| Compound | Space group | Case | Theory | Remark | Result |
|---|---|---|---|---|---|
| Mg₄Sb₂O | I4/mmm, #139 | - | r²SCAN | - | energy above hull (E_hull) 102 meV/atom; cohesive energy 3.23 eV per atom; mass density 4.40 g/cm³; formation enthalpy with spin-orbit coupling -1.116 eV per atom |
| Sr on InAlP2(001) | - | - | r2SCAN with HSE06 band edges | this method failed a lab check: a barrier's change between two contacts on one III–V crystal; this method failed a lab check: a barrier's change between two nitrides or other such compounds on Si or Ge | electron Schottky barrier 0.763 eV; hole Schottky barrier 1.47 eV |
| MnGaSn | I4mm, #107 | +1.5% (001) biaxial strain | PBEsol | - | atomic volume 16.7 Å³ per atom |
| NaCuHfSeS₂ | Cmcm, #63 | - | r²SCAN | - | splitting of the top two valence bands 0.27 eV |